DFT results

Task: estimate the HSE06+D3 result for rhombohedral BiInTeSe (#160).
Answer: unit-cell volume (hexagonal axes, Z = 3) 343.0 Å³

Task: estimate the r2SCAN result for tetragonal LiMgHf (#129).
Answer: unit-cell volume 127.9 Å³, number of atoms in the cell 6 and volume per atom 21.31 Å³

Q: What does SOGGA11 give for cubic TaFe4Zn (#216)?
A: The unit-cell volume is 314.6 Å³ and the number of formula units Z is 4.

Q: What does PBE give for hexagonal MnCuP (#189)?
A: The unit-cell volume (Z = 3) is 111.6 Å³ and the volume per atom is 12.40 Å³.

Task: estimate the r2SCAN+U result for triclinic Li2Fe2(PO4)(P2O7) (#1).
Answer: unit-cell volume (18 atoms) 196.6 Å³

Task: estimate the r2SCAN result for cubic Ir2AlGa (#225).
Answer: unit-cell volume 217.9 Å³, number of formula units Z 4 and volume per atom 13.62 Å³

Task: estimate the rev-vdW-DF2 result for monoclinic Nb3SbTe3Se2 (#8).
Answer: unit-cell volume 440.1 Å³ and number of atoms in the cell 18

Task: estimate the r2SCAN result for triclinic Ga14O20S (#2).
Answer: unit-cell volume (Z = 2) 758.8 Å³

Task: estimate the PBEsol result for trigonal Ca2RuZn6 (#164).
Answer: unit-cell volume (Z = 1) 157.7 Å³

Q: What does PBEsol give for tetragonal Sc2PdAu3 (#99)?
A: The unit-cell volume is 104.9 Å³, the number of formula units Z is 1 and the volume per atom is 17.49 Å³.

Q: What does optB86b-vdW give for Na2Ca2AsP (P-4m2)?
A: The unit-cell volume is 158.3 Å³ and the number of formula units Z is 1.

Q: What does r2SCAN give for rhombohedral NaTa(BO3)2 (#148)?
A: The unit-cell volume (hexagonal axes, Z = 3) is 327.9 Å³.

Q: What does rev-vdW-DF2 give for LaGeI (R-3m)?
A: The unit-cell volume (hexagonal axes) is 584.3 Å³, the number of formula units Z is 6 and the volume per atom is 32.46 Å³.

Q: What does PBEsol give for CaNiPb (P4/nmm)?
A: The unit-cell volume is 136.1 Å³ and the number of atoms in the cell is 6.

Q: What does PET-MAD-S 1.6 (machine-learned potential) give for tetragonal SnPbSeTe (#123)?
A: The unit-cell volume (Z = 1) is 125.7 Å³.

Q: What does PET-OMat-S (machine-learned potential) give for cubic Fe3Sb (#221)?
A: The unit-cell volume is 54.59 Å³ and the number of formula units Z is 1.